First-principles data

Crystal & Method & Spacing [Å] \\
\hline
RuAl(110)–molybdenum disilicide-structured MoSi2(001) interface & r2SCAN+rVV10 & 1.91 \\
Pt(111) on Al2O3(11−20) (corundum structure) & r2SCAN+rVV10 & 2.00 \\
Au(111)–HfO2(001) (baddeleyite type) interface & r2SCAN+rVV10 & 2.07 \\
CuAu(101)–Si3N4(0001) (α-silicon nitride type) interface & r2SCAN+rVV10 & 2.11 \\
Nb(110) on MgTiO3(0001) (ilmenite structure) & r2SCAN+rVV10 & 1.63 \\
CoAl(110)–TiAl-ended antiperovskite-structured Ti3AlC(001) interface & r2SCAN+rVV10 & 2.14 \\
Al(111) on BeAl2O4(100) (olivine structure) & r2SCAN+rVV10 & 2.02 \\
Pb(111)–orthorhombic perovskite-structured NaTaO3(001) interface & r2SCAN+rVV10 & 2.61 \\
Rh(111)–wurtzite-structured ZnO(10−10) interface & r2SCAN+rVV10 & 2.09 \\
Ca(111) on ZnO(10−10) (wurtzite structure) & r2SCAN+rVV10 & 1.53 \\
Pt3Sn(111)–SrO-ended cubic perovskite-structured SrTiO3(001) interface & r2SCAN+rVV10 & 2.65 \\
Ni(111)–ThH2-structured Pt2Si(112) interface & r2SCAN+rVV10 & 2.02 \\